{"formula": "Hf₆Zn₅Al", "sg": "Immm, #71", "xc": "r²SCAN", "V_zz at the Al nucleus [×10²¹ V/m²]": -0.14, "aluminum electric field gradient (EFG) asymmetry parameter": 0.66, "Al quadrupolar coupling magnitude [MHz]": 0.508, "highest zero-field quadrupole resonance frequency of the Al nuclei [MHz]": 0.142}
{"formula": "Sc₆CP₂S₃", "sg": "C2/m, #12", "xc": "r²SCAN", "reflectivity at 450 nm [%]": 34, "reflectivity at 550 nm [%]": 33, "reflectivity at 633 nm [%]": 26, "reflectivity at 650 nm [%]": 25}
{"formula": "LLF", "sg": "I4₁/a, #88", "case": "(101) surface plane, film 9.2 angstroms in thickness", "xc": "OFR2", "conduction band minimum below the vacuum level [eV]": 1.52}
{"formula": "Zr₅Al", "sg": "Cmmm, #65", "xc": "r²SCAN", "remark": "metallic, and in good metals electrons carry most of the heat", "K/μ": 2.62, "longitudinal wave velocity [km s⁻¹]": 4.90, "transverse elastic wave velocity v_t [km s⁻¹]": 2.47, "average speed of sound [km s⁻¹]": 2.77, "Debye temperature θ_D [K]": 295, "glass limit of κ_lat [W/m·K]": 0.70}
{"formula": "Sr₃AgZn", "sg": "P2₁/m, #11", "xc": "r²SCAN", "λ⟨ω²⟩ (r2SCAN, with any SOC correction) [meV²]": 28, "logarithmic average phonon frequency ω_log [meV]": 7.4}
{"formula": "Nb₃AsTe₃", "sg": "P6₃/m, #176", "xc": "r²SCAN", "intraband plasma frequency [eV]": 1.62, "square root of the mean-square Fermi velocity [×10⁵ m/s]": 2.69, "ρλ [×10⁻¹⁶ Ω m²]": 53.1, "lowest free-carrier plasma energy [eV]": 1.24, "maximum plasma frequency [eV]": 2.20, "ρ × λ (best axis) [×10⁻¹⁶ Ω m²]": 29.8}
{"formula": "Sr₂HfPt₄Ga₃", "sg": "P4̄m2, #115", "xc": "r²SCAN", "real permittivity ε′ at 633 nm": -7.2, "Im(ε) at 633 nm": 13}
{"formula": "HgZn₂In₂Cl₆", "sg": "P1̄, #2", "xc": "r2SCAN+rVV10", "mean atoms-in-molecules (AIM) charge on Hg [e]": 0.00, "mean atoms-in-molecules (AIM) charge on Zn [e]": 1.18, "mean atoms-in-molecules (AIM) charge on In [e]": 0.79, "mean atoms-in-molecules (AIM) charge on Cl [e]": -0.65}